DFT-PBEsol predicts that RhAuCu4 (No. 216) has an E_form of 0.07 eV per atom. DFT-PBEsol predicts that HfSi5C3Ge3 (P3m1) has an E_form of 0.13 eV per atom. r2SCAN+U+rVV10 gives KAgCrCl6 (No. 5) an E_form of -1.27 eV per atom. r2SCAN+rVV10 gives Pt2IrSe6 (C2/m) an E_form of -0.38 eV per atom.